Within harmonic phonons in HSE06 (as a correction to r²SCAN's), W2ZnLa2Ba2O12 (R-3, no. 148) is found to have an average phonon frequency (HSE06) of 313 cm^-1, a zero-point vibrational energy calculated with HSE06 of 58.3 meV per atom, a minimum phonon frequency over cell-doubling q-points from HSE06 (negative values denote imaginary frequencies) of 38 cm^-1, a phonon ω_max (HSE06) of 862 cm^-1 and an rms vibrational amplitude of tungsten along a single axis at 0 K with the HSE06 hybrid functional of 0.02733 Å.